According to GGA-PBE, tiemannite (mercury selenide) has a volume of the unit cell (Z = 4) of 248.3 Å³. At the GGA-PBEsol level, TiZrN2 (P-6m2, #187) shows a volume of the unit cell of 42.16 Å³ and a number of formula units Z of 1. At the r2SCAN+rVV10 level, NiAg4Sn (C2/m, #12) shows a volume of the unit cell of 200.4 Å³ and a number of atoms in the cell of 12. According to HSE, Ba7BiCu4Ir4O24 (P1) has a volume of the unit cell of 532.4 Å³, a number of formula units Z of 1 and a volume per atom of 13.31 Å³. At the HSE level, aluminum arsenate (I41md, #109) shows a volume of the unit cell of 213.6 Å³, a number of formula units Z of 4 and a volume per atom of 8.900 Å³. At the r2SCAN+rVV10 level, Co2Au2Se5 (P63/mmc, #194) shows a volume of the unit cell (18 atoms) of 339.7 Å³ and a volume per atom of 18.87 Å³. According to PET-OMat-S+D3(BJ) (machine-learned potential), CdZnTe2 (P-4m2, #115) has a volume of the unit cell of 125.3 Å³ and a number of formula units Z of 1. At the GGA-PBE level, Ti3Sn (Pm-3m) shows a volume of the unit cell of 72.40 Å³ and a number of atoms in the cell of 4.